First-principles data

Li2LuBiTe4 (P2/m) by DFT-PBEsol => cell volume (8 atoms) 221.3 Å³, volume per atom 27.66 Å³
Ca4PoTe3 (Pm-3m) by DFT-PBEsol => cell volume 254.7 Å³, number of atoms in the cell 8, volume per atom 31.84 Å³
Zr3C2Si (P6_3/mmc) by vdW-DF2 => cell volume 192.9 Å³, number of atoms in the cell 12
Zn(N3)2 (P2_1/c) by HSE06+D3 => cell volume 388.4 Å³, number of atoms in the cell 28